dialuminum tritelluride in Cc by r2SCAN+rVV10 → energy above the convex hull 5 meV atom⁻¹, E_coh 3.52 eV atom⁻¹, density ρ 4.55 g/cm^3, ΔE_f with SOC -0.510 eV atom⁻¹; vs lab value: Al2Te3 (hexagonal, P63mc): density = 4.5 g/cm³; Al2Te3 (phase not stated): cohesive energy = 3.36 eV per atom (heats of formation), formation enthalpy = -78 kcal/mol, or -0.676 eV/atom (298 K, combustion microbomb calorimetry)
Sc2Cs2TeSe3 in P3m1 by r2SCAN+rVV10 → energy above the convex hull 12 meV atom⁻¹, E_coh 4.33 eV atom⁻¹, density ρ 4.95 g/cm^3, ΔE_f with SOC -1.757 eV atom⁻¹